DFT results

- A15 Nb3Ge (No. 223): vdW-DF3-opt2 total magnetic moment 0.00 μB/formula unit
- Rb2ZnCl4 (No. 62): r2SCAN+rVV10 total magnetic moment 0.00 μB/formula unit